Calculated properties

[PET-OMat-S (machine-learned potential)] ordered Ga1.5Al0.5NAs in No. 42: volume of the unit cell = 539.6 Å³, number of atoms in the cell = 32
[MACE-MPA-0 (machine-learned potential)] Mg5HgO6 in C2/m: unit-cell volume (Z = 2) = 253.5 Å³
[TM] zinc telluride (ZnTe) in No. 194: cell volume V = 91.11 Å³, number of atoms in the cell = 4
[GGA-PBEsol] Sc10Zr5Ru10Ag9Si in No. 79: volume of the conventional unit cell = 1189 Å³, number of formula units Z = 2, volume per atom = 16.98 Å³
[GGA-PBE] AuSb2 in Pa-3: conventional cell volume = 312.1 Å³, number of formula units Z = 4
[r2SCAN meta-GGA] hafnium zirconium ruthenium antimonide (Hf3Zr3RuSb2) in No. 189: unit cell volume = 192.0 Å³, number of atoms in the cell = 9
[r2SCAN meta-GGA] intermetallic EuCuGa3 in No. 107: unit cell volume (10 atoms) = 187.4 Å³
[rev-vdW-DF2] tantalum carbide (TaC) in No. 194: conventional cell volume (Z = 2) = 51.98 Å³, volume per atom = 12.99 Å³
[CHGNet 0.3.0+D3(BJ) (machine-learned potential)] W2Mo2S5Se3 in P3m1: volume of the unit cell = 220.7 Å³, number of formula units Z = 1
[r2SCAN meta-GGA] vanadium technetium oxide (VTcO4) in No. 109: volume of the conventional unit cell (Z = 4) = 250.1 Å³, volume per atom = 10.42 Å³
[GGA-PBEsol] ordered ZnS0.5Se0.5 in No. 156: unit cell volume = 82.93 Å³, number of atoms in the cell = 4
[r2SCAN meta-GGA] gallium tin telluride (Ga2SnTe) in No. 122: cell volume V = 479.3 Å³, number of formula units Z = 4